Within SevenNet-l3i5 (machine-learned potential), SnGe4S2Te3 (Cm) is found to have a cell volume V of 532.7 Å³, a number of atoms in the cell of 20 and a volume per atom of 26.63 Å³.
Within optPBE-vdW, Pb2 S3 Se3 Ti1 (P3m1) is found to have a cell volume V of 229.3 Å³ and a number of formula units Z of 1.
Co4NiPt3 intermetallic (Cm) was studied in MACE-MPA-0 (machine-learned potential), where its cell volume V equals 207.7 Å³ and its number of atoms in the cell equals 16.
Within HSE06 hybrid DFT, KLi2Bi intermetallic (Pmmn) is found to have a cell volume V of 232.5 Å³ and a number of formula units Z of 2.
the zinc nickel oxide ZnNiO2 (Pmmm) was studied in HSE06 hybrid DFT, where its cell volume V (4 atoms) equals 37.70 Å³ and its volume per atom equals 9.425 Å³.
Within HSE06 hybrid DFT, F48 Na8 Ni8 Sc1 Tl7 (P312) is found to have a cell volume V of 1022 Å³, a number of formula units Z of 1 and a volume per atom of 14.19 Å³.
Pt3Zn (Cmmm) was studied in r2SCAN-L, where its cell volume V equals 121.6 Å³, its number of formula units Z equals 2 and its volume per atom equals 15.20 Å³.
the chromium vanadium oxide CrV2O5 (Cc) was studied in r2SCAN+U, where its cell volume V equals 325.1 Å³, its number of formula units Z equals 4 and its volume per atom equals 10.16 Å³.
C30H36Br2N2S4 (P-1) was studied in DFT-LDA (remark: doubtful: it relaxed to a cell whose proportions differ from the given one's by over 8%), where its cell volume V equals 693.0 Å³, its number of formula units Z equals 1 and its volume per atom equals 9.365 Å³.
Within r2SCAN meta-GGA, Y4Ga3Al (Pmm2) is found to have a cell volume V of 194.2 Å³ and a number of formula units Z of 1.
Within r2SCAN+rVV10, Al3 As4 Ga1 Ge4 O24 (Cmm2) is found to have a cell volume V of 653.0 Å³ and a number of formula units Z of 2.
Within MACE-MPA-0 (machine-learned potential), Hf2Ti2TaN5 (Imm2) is found to have a cell volume V of 214.9 Å³, a number of formula units Z of 2 and a volume per atom of 10.75 Å³.
Within PET-OMat-S (machine-learned potential), the magnesium zinc oxide MgZn5O6 (P-3m1) is found to have a cell volume V of 121.5 Å³ and a number of atoms in the cell of 12.
indium antimonide (Immm) was studied in PET-OMat-S (machine-learned potential), where its cell volume V equals 112.8 Å³ and its number of formula units Z equals 2.
Tl4TiO4 (I-4) was studied in r2SCAN meta-GGA, where its cell volume V equals 373.0 Å³, its number of formula units Z equals 2 and its volume per atom equals 20.72 Å³.
Within r2SCAN meta-GGA, La1 Nd2 O4 Pr1 Se3 (Amm2) is found to have a cell volume V (22 atoms) of 450.1 Å³.